DFT results

Within r²SCAN, Cu2YGe (Cmcm) is found to have an E_form of -0.46 eV per atom.